When VPd3 (Pm-3m) is calculated with LDA (remark: other calculations of this phase find no net moment), the total magnetic moment per formula unit is 1.19 μ_B.
When hexagonal dicobalt germanide is calculated with r2SCAN, the total magnetic moment per formula unit is 0.00 μ_B.
We ran PBE+U on ferrous oxide (P4_2/mmc, No. 131) (remark: not the ground state) and found that its total magnetic moment per formula unit is 4.0 μ_B.
We ran PBE on half-Heusler SnAuY and found that its total magnetic moment per formula unit is 0.00 μ_B.
When ThScMnO5 (C2/m, No. 12) is calculated with r²SCAN+U, the total magnetic moment per formula unit is 0.00 μ_B.
When LiSb (P21/c) is calculated with PBE, the total magnetic moment per formula unit is 0.00 μ_B.
When KBa5PoB3O9 (I4/mcm, No. 140) is calculated with HSE06, the total magnetic moment per formula unit is 0.00 μ_B.
We ran r2SCAN on Ti2CrCoRh2Al2 (P-4m2) and found that its total magnetic moment per formula unit is 1.00 μ_B.
When V4Ba2KSi2N11 (P4bm, No. 100) is calculated with r2SCAN, the total magnetic moment per formula unit is 0.00 μ_B.
We ran r²SCAN+rVV10 on MoVS4F (R3m, No. 160) and found that its total magnetic moment per formula unit is 0.00 μ_B.
We ran r2SCAN on FeTaGe (P-62m, No. 189) and found that its total magnetic moment per formula unit is 0.00 μ_B.
We ran r²SCAN+rVV10 on GaLaGeH (P3m1, No. 156) and found that its total magnetic moment per formula unit is 0.00 μ_B.
We ran r2SCAN on hexagonal CsMgCl3 (P63/mmc) and found that its total magnetic moment per formula unit is 0.00 μ_B.
We ran r2SCAN on LiNa5SbP (P-6m2, No. 187) and found that its total magnetic moment per formula unit is 0.00 μ_B.
We ran r2SCAN on SnAl2MgN4 (I-42m, No. 121) and found that its total magnetic moment per formula unit is 0.00 μ_B.
When NdRhSi3 (I4mm) is calculated with mBEEF (remark: other calculations of this phase find no net moment), the total magnetic moment per formula unit is 3.23 μ_B.
When Zr3Ca2O8 (C2/m, No. 12) is calculated with r2SCAN, the total magnetic moment per formula unit is 0.00 μ_B.
When Ni2ThH6 (P-62m, No. 189) is calculated with r2SCAN (remark: the magnetic order is undecided), the total magnetic moment per formula unit is 0.00 μ_B.
We ran r2SCAN on Ti2VW (F-43m) and found that its total magnetic moment per formula unit is 2.37 μ_B.
We ran WC on Al3Pd2U (P6/mmm, No. 191) (remark: not the ground state) and found that its total magnetic moment per formula unit is 2.11 μ_B.
We ran PBEsol+SOC on CuFe2Cr (I4/mmm, No. 139) (remark: doubtful; another spin order may be lower) and found that its total magnetic moment per formula unit is 2.28 μ_B.
We ran r2SCAN on TlFeAs (P-1, No. 2) and found that its total magnetic moment per formula unit is 0.00 μ_B.
We ran r2SCAN on MoFe2N3 (P6_3/mmc, No. 194) and found that its total magnetic moment per formula unit is 0.00 μ_B.
We ran r²SCAN+rVV10 on calcium fluoroberyllate (I4_1/amd, No. 141) and found that its total magnetic moment per formula unit is 0.00 μ_B.